Computed values

Calculations on NiPS$_{3}$ in C2/m with r²SCAN+rVV10 yield a heat of formation of -0.43 eV per atom.
With r²SCAN+U shifted to the HSE06 gap, we obtain for Tl2AgCo3F12 in R-3m an index of refraction at 589 nm for light polarized perpendicular to the c-axis of 1.75 and a refractive index along the c axis at 589 nm of 2.08.
Calculations on RbLiPuS$_{3}$ in P2$_{1}$/m with HSE06 yield a calculated smallest valence-to-conduction band separation at the same k-point of 1.82 eV.
With r²SCAN+rVV10, we obtain for a Pd(111) coating on OsO$_{2}$(101) (rutile type) an interfacial work of separation of 2.19 J/m², a metal–substrate work of adhesion W$_{a}$ (not exceeding 2σ_metal) of 2.19 J/m², an equilibrium wetting angle θ$_{eq}$ of 81 degrees and a separation between the metal and substrate slabs of 1.81 Å.
Calculations on Ti$_{4}$GaSn in P$\bar{6}$m2 with r²SCAN yield a volume per atom of 17.2 A^3/atom.
Calculations on an Al substitutional on Zn in CdZn$_{3}$O$_{4}$ in Pmn2$_{1}$ (2a position with (x, y, z) = (0, 0.82, 0.5)) with HSE06 (remark: further charges may be stable) yield a transition level ε(+/0) measured from the VBM of 1.96 eV and a transition level ε(+/0) measured down from the CBM of 0.02 eV.
With BLYP, we obtain for Mn4N in Pm-3m (+1.6% uniaxial strain along [111]) (remark: doubtful) an average DOS within approximately ±0.2 eV of the Fermi level of 0.960 states/eV per atom, a spin polarization near E$_{F}$ of 58.21 % and a maximum spin magnetic moment on a single atom of 3.198 μB. Experimentally, unstrained Mn4N (Pm-3m) has an ordered moment of 3.7 μB (for Mn, 300 K, corner Mn site, neutron diffraction).
With PBEsol, we obtain for Ti3P-type Nb$_{3}$Si in P4$_{2}$/n an ω$_{p}$ of 2.1 eV, a root mean square electron velocity on the Fermi surface of 0.22 ×10⁶ m/s, a N_↑(E$_{F}$) + N_↓(E$_{F}$) of 0.56 per eV per atom, a dimensionless electron–phonon coupling (EPC) strength λ of 0.40, a λ$_{tr}$ of 0.40 and a phonon energy ħω where cumulative λ$_{tr}$(ω) reaches λ$_{tr}$/2 of 18 meV.
Calculations on Au$_{6}$Ga$_{2}$Ge in C2/m with r²SCAN yield a nearest-neighbour bond length d(Au–Ga) of 2.59 Å and a nearest-neighbour bond length d(Au–Ge) of 2.72 Å.
With r²SCAN, we obtain for Ir$_{4}$Pt in Immm a plasma frequency of 8.24 eV, a Fermi-surface rms average of v$_{F}$ of 6.09 ×10⁵ m/s, an electrical resistivity times electron MFP of 4.73 ×10⁻¹⁶ Ω m², a lowest free-carrier plasma energy of 7.60 eV, a largest principal plasma frequency of 8.91 eV and a resistivity × MFP along the best axis of 4.07 ×10⁻¹⁶ Ω m².
Calculations on La$_{5}$Pb$_{3}$I in P6$_{3}$/mcm with r²SCAN yield an elastic stiffness constant C$_{11}$ of 100 GPa, an elastic stiffness constant C$_{12}$ of 36.9 GPa, an elastic stiffness constant C$_{13}$ of 29.3 GPa, an elastic stiffness constant C$_{33}$ of 67.2 GPa and an elastic stiffness constant C$_{44}$ of 27.9 GPa.
Calculations on Ag$_{16}$Cd$_{7}$PdGe$_{8}$S$_{32}$ in P1 with HSEsol yield a ρ of 4.96 g/cm³ and an energy above the lowest-energy combination of other phases of 21 meV/atom.
With r²SCAN, we obtain for Sc3Pd2PtSn3 in P-6 (remark: doubtful: the cell and its end members may not have kept one structure) a mixing enthalpy with respect to P$\bar{6}$2m ScPtSn and P$\bar{6}$2m ScPdSn of -4.407 meV/atom.
Calculations on BiSbCl$_{6}$ in P1 with r²SCAN+rVV10 yield a hole density-of-states effective mass of 2.0 m_e, a hole effective density of states (Nv) at 300 K of 7e+19 cm⁻³ and an energy spacing of the two uppermost valence bands of 0.37 eV.
Calculations on CaMgNiH$_{4}$ in P2$_{1}$3 with r²SCAN + spin-orbit coupling yield a magnitude of the valence-band spin splitting of 8 meV and a spin splitting Δ$_{CB}$ of 4 meV.
Calculations on Ca6MgGa5 in Cmmm with r²SCAN yield a ρ × λ (worst axis) of 22.9 ×10⁻¹⁶ Ω m².